Ca-Pd-Au compound CaPd2Au (R-3m) by r2SCAN → hyperbolic bandwidth 0.00 eV, mean imaginary dielectric constant ε₂ due to interband transitions at wavelengths of 800 to 2500 nm 34
Cu4Ge2Si2Y3 (Immm) by r2SCAN → modulus of rigidity (G) 76.7 GPa, Young's modulus 186 GPa, ν 0.21, crystal density 6.35 g cm⁻³, B 109 GPa, elastic anisotropy index Aᵁ 0.09
(TiO2)0.81(Nb2O5)0.19 glass by r²SCAN+rVV10 (remark: a learned potential made the glass) → harmonic specific heat at 100 K 0.222 kJ/(kg K), harmonic specific heat at 150 K 0.354 kJ/(kg K), harmonic specific heat at 200 K 0.458 kJ/(kg K), harmonic specific heat at 250 K 0.536 kJ/(kg K), harmonic specific heat at 300 K 0.595 kJ/(kg K), harmonic specific heat at 400 K 0.671 kJ/(kg K)
Sr2Mg4Bi3Sb (strontium magnesium bismuth antimonide) (Amm2) by HSE06 → maximum zone-centre phonon frequency ω_max of the modelled cell 295.8 cm^-1, SrMg2Bi2–SrMg2Sb2 mixing energy (I4/mmm endmembers as reference) 1.102 meV atom⁻¹